Simulation summary

Ti4CN3 (Pm-3m) | r²SCAN | zero-point lattice expansion ΔV/V 0.77 % of volume | mean atomic volume V_at (T = 300 K) 9.73 Å^3/atom | mass density at room temperature 5.24 g/cm3 | static bulk modulus 288 GPa | 0 K bulk modulus 281 GPa | 300 K bulk modulus 277 GPa